{"compound": "Cd0.636Zn0.364S", "space_group": "No. 216", "system": "random substitutional alloy", "method": "r²SCAN", "volume [Å³ per atom]": 23}
{"compound": "defect chalcopyrite CdIn2Te4", "space_group": "I-4", "method": "r2SCAN+rVV10", "hole mass (in the ab plane) [m_e]": 0.50, "hole mass (along c) [m_e]": 0.60}
{"compound": "Zr4AgZn", "space_group": "No. 123", "method": "r²SCAN", "interband ε2 (3 eV)": 15, "interband ε2 (5 eV)": 6.7}
{"compound": "Cr2MoVN4", "space_group": "P3m1", "system": "+0.8% biaxial strain in the (0001) plane", "method": "r²SCAN", "lattice constant a [Å]": 2.782, "lattice constant c [Å]": 10.49, "density [g/cm³]": 7.250, "mean distance to the nearest neighbour [Å]": 2.062, "shortest distance from N to its first shell of neighbours [Å]": 2.035, "longest distance from N to its first shell of neighbours [Å]": 2.130}